NiAlGe in F-43m (at 4 GPa) was studied in r²SCAN+SOC, where its density of states within about 0.2 eV of the Fermi energy equals 0.323 states/eV per atom and its ⟨vF⟩ equals 9.266 10⁵ m/s. tetragonal Al3Cr4 in No. 139 was studied in DFT (PBEsol), where its density of states within about 0.2 eV of the Fermi energy equals 0.486 states/eV per atom, its degree of spin polarisation around EF equals 0.86 % and its maximum site-projected spin moment equals 0.804 μB.